Calculated properties

| Crystal | Symmetry | Method | Remark | Result |
|---|---|---|---|---|
| monoclinic TlHf2S4 | P2_1/m | r²SCAN | - | unit cell volume (14 atoms) 357.1 Å³ |
| gamma-P3N5 | Imm2 | PET-OMat-S (machine-learned potential) | - | unit-cell volume 154.8 Å³; number of atoms in the cell 16 |
| tetragonal Hf3ZrO8 | I-42m | MACE-MPA-0 (machine-learned potential) | - | cell volume V (24 atoms) 273.7 Å³ |
| trigonal Gd6MgSi2S14 | P3 | r²SCAN | - | cell volume (Z = 1) 489.2 Å³ |
| rhombohedral MgSnCu3Ag | R3m | r2SCAN-L | - | cell volume (hexagonal axes, Z = 3) 285.3 Å³; volume per atom 15.85 Å³ |
| TiNiGe2Si2 | C2 | DFT-LDA | - | unit cell volume 165.7 Å³; number of atoms in the cell 12; volume per atom 13.81 Å³ |
| orthorhombic LiMg2InTe4 | Cmc2_1 | r2SCAN+rVV10 | - | unit cell volume 1057 Å³; number of atoms in the cell 32 |
| tetragonal YCoNiB2 | I-4m2 | SevenNet-0 (machine-learned potential) | - | cell volume V 119.6 Å³; number of formula units Z 2 |
| BaPt2Li4 | I4/mmm | vdW-DF-cx | - | unit-cell volume (14 atoms) 242.0 Å³; volume per atom 17.29 Å³ |
| rhombohedral Sc2CdO4 | R3m | r²SCAN | - | cell volume (hexagonal axes) 282.0 Å³; number of formula units Z 3 |
| AlB2-type tantalum diboride | P6/mmm | GGA-PBEsol | - | cell volume (3 atoms) 27.15 Å³; volume per atom 9.051 Å³ |
| triclinic Zn3Al | P-1 | GGA-PBEsol | - | unit cell volume (Z = 1) 59.21 Å³ |
| monoclinic ZrTaSi2 | P2_1/m | HISS | - | cell volume 128.3 Å³; number of formula units Z 2; volume per atom 16.04 Å³ |
| ZrTaAlC | P63mc | HSE | - | unit-cell volume 124.3 Å³; number of formula units Z 2 |
| tetragonal Zr4CN2 | I4/mmm | r²SCAN | - | volume of the unit cell 198.9 Å³; number of atoms in the cell 14 |
| monoclinic ZrMo7S16 | Cm | r2SCAN+D4 | - | unit cell volume (48 atoms) 886.6 Å³ |
| K2TaBiO6 | P4/mmm | MACE-MPA-0 (machine-learned potential) | - | unit cell volume 142.9 Å³; number of formula units Z 1 |
| KNbH3 | Pm-3m | GGA-PBE | - | volume of the unit cell (5 atoms) 63.23 Å³ |
| rock-salt yttrium nitride | Fm-3m | revTPSS | - | unit cell volume (Z = 4) 117.3 Å³; volume per atom 14.66 Å³ |
| orthorhombic Ti2SnSiO8 | Pmmm | GGA-PBEsol | - | unit-cell volume 123.3 Å³; number of formula units Z 1; volume per atom 10.28 Å³ |
| Ti4Ni3 | R-3 | r²SCAN | - | cell volume (hexagonal axes) 580.0 Å³; number of formula units Z 6 |
| β′-CuZn | - | r²SCAN | - | cell volume V (2 atoms) 24.98 Å³ |
| monoclinic Mg2Cd2Se3Te | Cm | PET-OMAD-S (machine-learned potential) | - | unit cell volume 363.3 Å³; number of formula units Z 2 |
| tetragonal SmCu2Si2 | I4/mmm | r²SCAN | - | unit cell volume 160.0 Å³; number of atoms in the cell 10 |
| monoclinic nickel tungstate | P2/c | r²SCAN | not the ground state | unit cell volume 127.2 Å³; number of atoms in the cell 12 |
| orthorhombic germanium | Pbam | GFN1-xTB (tight binding) | - | unit cell volume 402.2 Å³; number of atoms in the cell 16; volume per atom 25.14 Å³ |
| wurtzite InP | P63mc | AM05 | - | volume of the unit cell 103.8 Å³; number of formula units Z 2; volume per atom 25.94 Å³ |
| ThSi2-type yttrium disilicide | I4_1/amd | PET-MAD-S 1.6 (machine-learned potential) | - | volume of the conventional unit cell 229.9 Å³; number of formula units Z 4; volume per atom 19.16 Å³ |
| tetragonal CaGaN | P4/nmm | DFT-LDA | - | volume of the conventional unit cell 91.12 Å³; number of formula units Z 2 |
| orthorhombic NbNiGe | Pnma | PET-OMat-S (machine-learned potential) | - | unit cell volume (Z = 4) 173.2 Å³ |
| Sc6As2PSb2Bi | C2/m | GGA-PBEsol | - | unit cell volume 527.6 Å³; number of atoms in the cell 24 |
| monoclinic Y2In3AlN6 | Cm | revTPSS | - | cell volume (24 atoms) 308.0 Å³ |